Computed values

| crystal | symmetry | case | functional | remark | highest phonon wavenumber at q = 0 (without LO–TO splitting) [1/cm] |
|---|---|---|---|---|---|
| Ir3Pd2 | I4/mmm | - | PET-OMat-S (machine-learned potential) | without LO-TO splitting | 197 |
| SrOs₂O₆ | P-31m | - | HSE06 hybrid DFT | without LO-TO splitting | 691 |
| Sc2BiAs | R-3m | - | DFT (PBEsol) | without LO-TO splitting | 237 |
| CuPt-ordered Ga₂PAs | - | - | CHGNet 0.3.0 (machine-learned potential) | without LO-TO splitting | 236 |
| bromosilane (SiH₃Br) | Cmc2₁ | at 1 GPa | r2SCAN+D3(BJ) | without LO-TO splitting | 2316 |
| zinc hexafluorogermanate (ZnGeF₆) | P-31c | - | r2SCAN meta-GGA | without LO-TO splitting | 690 |
| YNiB₂ | Amm2 | - | CHGNet 0.3.0 (machine-learned potential) | without LO-TO splitting | 884 |
| C₁₆H₆N₄O₄ | P2₁ | at 1.5 GPa | r2SCAN+D3(BJ) | without LO-TO splitting | 3299 |